DFT results

Q: What does r2SCAN+U give for RbLiUBr5 (space group C2/c)?
A: The principal EFG component Vzz at the Rb site is 4.17 ×10²¹ V/m², the EFG asymmetry parameter η at the Rb site is 0.23, the absolute value of the nuclear quadrupole coupling constant of rubidium is 13.5 MHz, the max. NQR freq. (Rb) is 6.80 MHz, the principal EFG component Vzz at the Li site is 0.023 ×10²¹ V/m² and the EFG asymmetry parameter η at the Li site is 0.76.

Q: What does r2SCAN+rVV10 give for C10H8N2O6V2Zn (space group P-1)?
A: The principal EFG component Vzz at the Zn site is -4.09 ×10²¹ V/m², the EFG asymmetry parameter η at the Zn site is 0.84, the absolute value of the nuclear quadrupole coupling constant of zinc is 12.1 MHz and the max. NQR freq. (Zn) is 3.28 MHz.

Q: What does r2SCAN give for VNi4Pd3 (space group I4/mmm)?
A: The principal EFG component Vzz at the V site is 0.24 ×10²¹ V/m², the EFG asymmetry parameter η at the V site is 0.00, the absolute value of the nuclear quadrupole coupling constant of vanadium is 0.298 MHz, the max. NQR freq. (V) is 0.064 MHz, the principal EFG component Vzz at the Ni site is -2.30 ×10²¹ V/m² and the EFG asymmetry parameter η at the Ni site is 0.11.

Task: estimate the r2SCAN result for Al3O4F (space group Cc).
Answer: principal EFG component Vzz at the F site -9.10 ×10²¹ V/m² and EFG asymmetry parameter η at the F site 0.75

Task: estimate the r2SCAN+rVV10 result for C2H8Cl6CuNZr (space group P21/c).
Answer: principal EFG component Vzz at the N site 1.34 ×10²¹ V/m², EFG asymmetry parameter η at the N site 0.95, absolute value of the nuclear quadrupole coupling constant of nitrogen 0.662 MHz, max. NQR freq. (N) 0.654 MHz, principal EFG component Vzz at the Cu site -2.02 ×10²¹ V/m² and EFG asymmetry parameter η at the Cu site 0.77

Q: What does r2SCAN give for fersmite (calcium metaniobate)?
A: The principal EFG component Vzz at the Ca site is -1.26 ×10²¹ V/m², the EFG asymmetry parameter η at the Ca site is 0.35, the absolute value of the nuclear quadrupole coupling constant of calcium is 1.24 MHz, the max. NQR freq. (Ca) is 0.262 MHz, the principal EFG component Vzz at the Nb site is 7.29 ×10²¹ V/m² and the EFG asymmetry parameter η at the Nb site is 0.63.

Q: What does r2SCAN give for YSc2Pt (space group Immm)?
A: The principal EFG component Vzz at the Y site is -5.64 ×10²¹ V/m², the EFG asymmetry parameter η at the Y site is 0.07, the principal EFG component Vzz at the Sc site is 3.80 ×10²¹ V/m², the EFG asymmetry parameter η at the Sc site is 0.45, the absolute value of the nuclear quadrupole coupling constant of scandium is 20.2 MHz and the max. NQR freq. (Sc) is 4.25 MHz.

Q: What does r2SCAN give for Ta6NbRu5 (space group Immm)?
A: The principal EFG component Vzz at the Nb site is 0.82 ×10²¹ V/m², the EFG asymmetry parameter η at the Nb site is 0.22, the absolute value of the nuclear quadrupole coupling constant of niobium is 6.36 MHz and the max. NQR freq. (Nb) is 1.06 MHz.

Q: What does r2SCAN give for Ni2Sb3 (space group R-3c)?
A: The principal EFG component Vzz at the Ni site is -1.29 ×10²¹ V/m², the EFG asymmetry parameter η at the Ni site is 0.00, the absolute value of the nuclear quadrupole coupling constant of nickel is 5.05 MHz, the max. NQR freq. (Ni) is 2.53 MHz, the principal EFG component Vzz at the Sb site is 17.0 ×10²¹ V/m² and the EFG asymmetry parameter η at the Sb site is 0.40.

Task: estimate the r2SCAN+rVV10 result for 3R-MoSeS (space group R3m).
Answer: principal EFG component Vzz at the S site -5.35 ×10²¹ V/m², EFG asymmetry parameter η at the S site 0.00, absolute value of the nuclear quadrupole coupling constant of sulfur 8.97 MHz and max. NQR freq. (S) 4.48 MHz

Q: What does r2SCAN+rVV10 give for BiP (bismuth phosphide) (space group C2/m)?
A: The principal EFG component Vzz at the Bi site is -24.3 ×10²¹ V/m², the EFG asymmetry parameter η at the Bi site is 0.98, the absolute value of the nuclear quadrupole coupling constant of bismuth is 248 MHz, the max. NQR freq. (Bi) is 37.9 MHz, the principal EFG component Vzz at the P site is -5.50 ×10²¹ V/m² and the EFG asymmetry parameter η at the P site is 0.34.

Q: What does r2SCAN give for Ti8CuAg3 (space group P4/mmm)?
A: The principal EFG component Vzz at the Cu site is -4.25 ×10²¹ V/m², the EFG asymmetry parameter η at the Cu site is 0.00, the absolute value of the nuclear quadrupole coupling constant of copper is 22.6 MHz and the max. NQR freq. (Cu) is 11.3 MHz.

Task: estimate the r2SCAN+rVV10 result for SrCaBi3 (space group Pnna).
Answer: principal EFG component Vzz at the Sr site -1.29 ×10²¹ V/m², EFG asymmetry parameter η at the Sr site 0.67, absolute value of the nuclear quadrupole coupling constant of strontium 9.49 MHz, max. NQR freq. (Sr) 1.52 MHz, principal EFG component Vzz at the Ca site 0.91 ×10²¹ V/m² and EFG asymmetry parameter η at the Ca site 0.74

Task: estimate the r2SCAN+rVV10 result for Fr3RhCl6 (space group C2/m).
Answer: principal EFG component Vzz at the Rh site 0.41 ×10²¹ V/m² and EFG asymmetry parameter η at the Rh site 0.17

Task: estimate the r2SCAN result for Y3ScIn4 (space group P4/mmm).
Answer: principal EFG component Vzz at the Sc site 0.30 ×10²¹ V/m², EFG asymmetry parameter η at the Sc site 0.00, absolute value of the nuclear quadrupole coupling constant of scandium 1.60 MHz and max. NQR freq. (Sc) 0.343 MHz

Task: estimate the r2SCAN result for BaTm2O4 (space group Pnma).
Answer: principal EFG component Vzz at the Ba site -11.9 ×10²¹ V/m², EFG asymmetry parameter η at the Ba site 0.52, absolute value of the nuclear quadrupole coupling constant of barium 67.7 MHz and max. NQR freq. (Ba) 35.4 MHz

Task: estimate the r2SCAN result for Cs2RbPaF8 (space group I-4m2).
Answer: principal EFG component Vzz at the Rb site -1.81 ×10²¹ V/m², EFG asymmetry parameter η at the Rb site 0.00, absolute value of the nuclear quadrupole coupling constant of rubidium 5.84 MHz, max. NQR freq. (Rb) 2.92 MHz, principal EFG component Vzz at the Pa site -0.091 ×10²¹ V/m² and EFG asymmetry parameter η at the Pa site 0.00

Task: estimate the r2SCAN result for Sc2TiGaC (space group P4/mmm).
Answer: principal EFG component Vzz at the Sc site -10.0 ×10²¹ V/m², EFG asymmetry parameter η at the Sc site 0.14, absolute value of the nuclear quadrupole coupling constant of scandium 53.3 MHz, max. NQR freq. (Sc) 11.4 MHz, principal EFG component Vzz at the Ti site -15.9 ×10²¹ V/m² and EFG asymmetry parameter η at the Ti site 0.00

Task: estimate the r2SCAN result for Ba6SrPt (space group C2/m).
Answer: principal EFG component Vzz at the Sr site -1.58 ×10²¹ V/m², EFG asymmetry parameter η at the Sr site 0.75, absolute value of the nuclear quadrupole coupling constant of strontium 11.7 MHz and max. NQR freq. (Sr) 1.85 MHz

Task: estimate the r2SCAN result for YSc2MgPt2 (space group P-3m1).
Answer: principal EFG component Vzz at the Y site -3.45 ×10²¹ V/m², EFG asymmetry parameter η at the Y site 0.00, principal EFG component Vzz at the Sc site 1.81 ×10²¹ V/m², EFG asymmetry parameter η at the Sc site 0.00, absolute value of the nuclear quadrupole coupling constant of scandium 9.62 MHz and max. NQR freq. (Sc) 2.06 MHz

Q: What does r2SCAN give for Hf3Zn2Al (space group P4/mmm)?
A: The principal EFG component Vzz at the Zn site is -1.89 ×10²¹ V/m², the EFG asymmetry parameter η at the Zn site is 0.00, the absolute value of the nuclear quadrupole coupling constant of zinc is 5.56 MHz, the max. NQR freq. (Zn) is 1.67 MHz, the principal EFG component Vzz at the Al site is -2.16 ×10²¹ V/m² and the EFG asymmetry parameter η at the Al site is 0.00.

Task: estimate the r2SCAN result for Ag4ZnF6 (space group P4/mnc).
Answer: principal EFG component Vzz at the Ag site -4.18 ×10²¹ V/m², EFG asymmetry parameter η at the Ag site 0.54, principal EFG component Vzz at the Zn site -3.37 ×10²¹ V/m², EFG asymmetry parameter η at the Zn site 0.00, absolute value of the nuclear quadrupole coupling constant of zinc 9.95 MHz and max. NQR freq. (Zn) 2.99 MHz

Task: estimate the r2SCAN result for Ti3SbN (space group Cmcm).
Answer: principal EFG component Vzz at the Sb site 9.56 ×10²¹ V/m², EFG asymmetry parameter η at the Sb site 0.77, absolute value of the nuclear quadrupole coupling constant of antimony 126 MHz, max. NQR freq. (Sb) 34.5 MHz, principal EFG component Vzz at the N site -0.85 ×10²¹ V/m² and EFG asymmetry parameter η at the N site 0.90

Task: estimate the r2SCAN+rVV10 result for Ba3Ga2Bi4 (space group C2/c).
Answer: principal EFG component Vzz at the Ga site 1.51 ×10²¹ V/m², EFG asymmetry parameter η at the Ga site 0.57, absolute value of the nuclear quadrupole coupling constant of gallium 6.23 MHz and max. NQR freq. (Ga) 3.28 MHz

Q: What does r2SCAN+rVV10 give for K2Ag2HfS4 (space group C222)?
A: The principal EFG component Vzz at the K site is 0.76 ×10²¹ V/m², the EFG asymmetry parameter η at the K site is 0.75, the absolute value of the nuclear quadrupole coupling constant of potassium is 1.11 MHz, the max. NQR freq. (K) is 0.605 MHz, the principal EFG component Vzz at the Hf site is -2.33 ×10²¹ V/m² and the EFG asymmetry parameter η at the Hf site is 0.39.

Q: What does r2SCAN give for ScHf2Pt9 (space group P4/mmm)?
A: The principal EFG component Vzz at the Sc site is 0.28 ×10²¹ V/m², the EFG asymmetry parameter η at the Sc site is 0.00, the absolute value of the nuclear quadrupole coupling constant of scandium is 1.47 MHz, the max. NQR freq. (Sc) is 0.315 MHz and the EFG asymmetry parameter η at the Hf site is 0.00.

Q: What does r2SCAN give for Ni4Cu3Zn2 (space group C2/m)?
A: The principal EFG component Vzz at the Zn site is -1.24 ×10²¹ V/m², the EFG asymmetry parameter η at the Zn site is 0.55, the absolute value of the nuclear quadrupole coupling constant of zinc is 3.65 MHz and the max. NQR freq. (Zn) is 1.04 MHz.

Q: What does r2SCAN+U give for AgCuSbO4 (space group Imma)?
A: The principal EFG component Vzz at the Sb site is 9.53 ×10²¹ V/m², the EFG asymmetry parameter η at the Sb site is 0.70, the absolute value of the nuclear quadrupole coupling constant of antimony is 125 MHz and the max. NQR freq. (Sb) is 34.8 MHz.

Q: What does r2SCAN+U give for InPuBr4 (space group C2/c)?
A: The principal EFG component Vzz at the In site is -1.96 ×10²¹ V/m², the EFG asymmetry parameter η at the In site is 0.35, the absolute value of the nuclear quadrupole coupling constant of indium is 36.5 MHz and the max. NQR freq. (In) is 6.03 MHz.

Q: What does r2SCAN give for LaPdZn2 (space group Cmcm)?
A: The principal EFG component Vzz at the La site is 7.22 ×10²¹ V/m², the EFG asymmetry parameter η at the La site is 0.33, the absolute value of the nuclear quadrupole coupling constant of lanthanum is 36.0 MHz, the max. NQR freq. (La) is 7.62 MHz, the principal EFG component Vzz at the Pd site is 17.3 ×10²¹ V/m² and the EFG asymmetry parameter η at the Pd site is 0.13.

Task: estimate the r2SCAN result for Ca2Pt4ZnGe3 (space group P-4m2).
Answer: principal EFG component Vzz at the Ca site 0.94 ×10²¹ V/m², EFG asymmetry parameter η at the Ca site 0.07, absolute value of the nuclear quadrupole coupling constant of calcium 0.931 MHz, max. NQR freq. (Ca) 0.199 MHz, principal EFG component Vzz at the Zn site 1.04 ×10²¹ V/m² and EFG asymmetry parameter η at the Zn site 0.00

Task: estimate the r2SCAN result for SrPdIn2Ge (space group I4mm).
Answer: principal EFG component Vzz at the Ge site -3.29 ×10²¹ V/m², EFG asymmetry parameter η at the Ge site 0.00, absolute value of the nuclear quadrupole coupling constant of germanium 15.6 MHz and max. NQR freq. (Ge) 2.60 MHz